Simulation summary

Ca3Bi2O7 (Cmc21) was studied in DFT (r2SCAN), where its width of the transparency window above the lowest plasmon equals 0.97 eV, its width of the spectral range with hyperbolic behavior equals 0.32 eV, its CIELAB chroma C*_ab equals 9, its lightness L* equals 43, its color coordinate a* equals -5 and its CIE b* equals -7. Within DFT (r2SCAN), La3AlO5 (P4/mmm) is found to have a width of the transparency window above the lowest plasmon of 0.00 eV, a width of the spectral range with hyperbolic behavior of 0.74 eV, a CIELAB chroma C*_ab of 41, a lightness L* of 62, a color coordinate a* of 18 and a CIE b* of 37.